DFT results

## In4TeSeS2 [P3m1]
PBE+D3 results
conventional cell volume: 238.5 Å³
number of atoms in the cell: 8

## HfSe2 [P42/nmc]
PET-OMat-S+D3(BJ) (machine-learned potential) results
conventional cell volume: 140.1 Å³
number of atoms in the cell: 6